DFT results

According to r2SCAN meta-GGA, NbS [P6̄m2] has an average Nb vibrational frequency ω_av of 180 1/cm and an average S vibrational frequency ω_av of 314 1/cm.
According to r2SCAN meta-GGA, TlAlF₄ [C2/c] has an average Tl vibrational frequency ω_av of 47 1/cm, an average Al vibrational frequency ω_av of 451 1/cm and an average F vibrational frequency ω_av of 314 1/cm.
At the r2SCAN+rVV10 level, RbCu3Se2 [P-3m1] shows an average Rb vibrational frequency ω_av of 74 1/cm, an average Cu vibrational frequency ω_av of 136 1/cm and an average Se vibrational frequency ω_av of 150 1/cm.
At the r2SCAN+U level, CoMn₃O₈ [P6₃mc] shows an average Co vibrational frequency ω_av of 334 1/cm, an average Mn vibrational frequency ω_av of 339 1/cm and an average O vibrational frequency ω_av of 499 1/cm.
At the r2SCAN meta-GGA level, ZnBeS2 [Pna21] shows an average Zn vibrational frequency ω_av of 155 1/cm, an average Be vibrational frequency ω_av of 488 1/cm and an average S vibrational frequency ω_av of 287 1/cm.
According to r2SCAN meta-GGA, Ba₂SrF₈ [C2/m] has an average Ba vibrational frequency ω_av of 103 1/cm, an average Sr vibrational frequency ω_av of 124 1/cm and an average F vibrational frequency ω_av of 218 1/cm.